Simulation summary

We ran TM on Au5Ag (P-62m) and found that its DOS near EF (about ±0.2 eV) is 0.293 states/eV per atom. When the (10-11) surface of CaAl2As2O7 (R32) (ending in half a plane of Ca over O, from the bulk band edges) is calculated with r2SCAN, the E_vac − E_VBM is 5.83 eV. We ran r²SCAN+rVV10 on Ag(C6H4N2)2(NO3) (C2, monoclinic) and found that its energy above the convex hull is 428 meV per atom, its crystal binding energy relative to isolated atoms is 5.04 eV per atom and its crystallographic density Dx is 2.06 g/cm^3. We ran r2SCAN on CsIn5Bi2 (P3m1, trigonal) (on the lattice of CsNa5Bi2) and found that its DOS near EF (about ±0.2 eV) is 0.591 states/eV per atom. We ran r²SCAN+SOC on Sr6ScCr(BO3)6 (R-3, rhombohedral) and found that its Cr orbital moment for magnetization along the c axis is -0.025 μB and its orbital magnetic moment of chromium with spins along the a axis is -0.025 μB. When Cd3Te2S (Imm2, orthorhombic) is calculated with r²SCAN+rVV10, the shear modulus is 14 GPa and the Young's modulus E is 39 GPa. When the Na interstitial in cassiterite (tin(IV) oxide) (in the growth that favours it most) is calculated with r²SCAN with HSE06 band edges, the E_form (EF at midgap) is 0.76 eV. When a neutral vacancy on the In sublattice in MgIr2In (P4/mmm, tetragonal) (32-atom cell) is calculated with r2SCAN, the mean outward NN displacement Δr around the defect is -0.061 Å and the maximum host-atom displacement is 0.072 Å.